Calculated properties

compound, space group, theory, remark, result
Mo1 Ru2 Zn1, Fm-3m, PBEsol, -, elastic constant C44 119.3 GPa; Poisson's ratio (Hill average) 0.333; longitudinal speed of sound in a polycrystal 6.084 km/s; transverse speed of sound in a polycrystal 3.044 km/s; elastic Debye temperature 423.9 K
YCoC, P42/mmc, HSE12s, doubtful, elastic constant C44 43.00 GPa; Poisson's ratio (Hill average) 0.288; longitudinal speed of sound in a polycrystal 6.081 km/s; transverse speed of sound in a polycrystal 3.317 km/s; elastic Debye temperature 436.6 K
MgTaAg6, P4/mmm, SevenNet-0 (machine-learned potential), -, elastic constant C44 27.74 GPa; Poisson's ratio (Hill average) 0.390; longitudinal speed of sound in a polycrystal 3.532 km/s; transverse speed of sound in a polycrystal 1.498 km/s; elastic Debye temperature 192.5 K
F6 Ni1 Tl2, P-3m1, PET-MAD-S 1.6 (machine-learned potential), -, elastic constant C44 8.66 GPa; Poisson's ratio (Hill average) 0.338; longitudinal speed of sound in a polycrystal 2.433 km/s; transverse speed of sound in a polycrystal 1.203 km/s; elastic Debye temperature 163.4 K
Ge4SSeTe2, R-3m, LDA, -, elastic constant C44 71.14 GPa; Poisson's ratio (Hill average) 0.193; longitudinal speed of sound in a polycrystal 4.641 km/s; transverse speed of sound in a polycrystal 2.862 km/s; elastic Debye temperature 333.0 K
SrPdCuZn, R3m, MACE-MPA-0 (machine-learned potential), -, elastic constant C44 13.97 GPa; Poisson's ratio (Hill average) 0.271; longitudinal speed of sound in a polycrystal 3.462 km/s; transverse speed of sound in a polycrystal 1.940 km/s; elastic Debye temperature 229.3 K
C2 In1 V3, P63/mmc, PET-MAD-S 1.6 (machine-learned potential), -, elastic constant C44 115.0 GPa; Poisson's ratio (Hill average) 0.207; longitudinal speed of sound in a polycrystal 6.877 km/s; transverse speed of sound in a polycrystal 4.179 km/s; elastic Debye temperature 604.2 K
Ag1 La1 Mg2, F-43m, r2SCAN, -, elastic constant C44 23.88 GPa; Poisson's ratio (Hill average) 0.318; longitudinal speed of sound in a polycrystal 3.875 km/s; transverse speed of sound in a polycrystal 2.002 km/s; elastic Debye temperature 229.9 K
As1 Bi1 Ga1 In1, P3m1, PET-OMAD-S (machine-learned potential), -, elastic constant C44 16.52 GPa; Poisson's ratio (Hill average) 0.313; longitudinal speed of sound in a polycrystal 3.327 km/s; transverse speed of sound in a polycrystal 1.735 km/s; elastic Debye temperature 186.3 K
Hg1 Se1 Te1 Zn1, R3m, PET-OMat-S (machine-learned potential), -, elastic constant C44 15.50 GPa; Poisson's ratio (Hill average) 0.321; longitudinal speed of sound in a polycrystal 3.110 km/s; transverse speed of sound in a polycrystal 1.597 km/s; elastic Debye temperature 171.1 K
Be1 Hg2 Te5 Zn2, R3m, PET-OMat-S (machine-learned potential), -, elastic constant C44 16.34 GPa; Poisson's ratio (Hill average) 0.306; longitudinal speed of sound in a polycrystal 3.165 km/s; transverse speed of sound in a polycrystal 1.673 km/s; elastic Debye temperature 177.3 K
Al1 As7 Ga3 In3, R3m, PBEsol, -, elastic constant C44 29.52 GPa; Poisson's ratio (Hill average) 0.274; Vickers hardness (empirical estimate) 4.988 GPa; longitudinal speed of sound in a polycrystal 4.498 km/s; transverse speed of sound in a polycrystal 2.511 km/s; elastic Debye temperature 284.6 K
Mg2SiSe4, I-42m, PET-OMat-S (machine-learned potential), -, elastic constant C44 16.35 GPa; Poisson's ratio (Hill average) 0.333; longitudinal speed of sound in a polycrystal 3.530 km/s; transverse speed of sound in a polycrystal 1.766 km/s; elastic Debye temperature 194.9 K
Ag3HfF7, R3m, PET-MAD-S 1.6 (machine-learned potential), -, elastic constant C44 16.11 GPa; Poisson's ratio (Hill average) 0.385; longitudinal speed of sound in a polycrystal 3.399 km/s; transverse speed of sound in a polycrystal 1.472 km/s; elastic Debye temperature 205.6 K